[DFT (r2SCAN)] CsRbHg₂F₈ [I-4, #82]: energy above hull = 8 meV/atom, cohesive energy = 2.70 eV/atom, density = 5.95 g/cm³, formation energy with spin-orbit coupling = -1.926 eV/atom
[DFT (r2SCAN)] KNaThF₆ [P-3, #147]: energy above hull = 0.0 meV/atom, cohesive energy = 5.33 eV/atom, density = 5.03 g/cm³, formation energy with spin-orbit coupling = -3.872 eV/atom; vs experiment: density 4.987 g/cm³ (X-ray density, X-ray diffraction)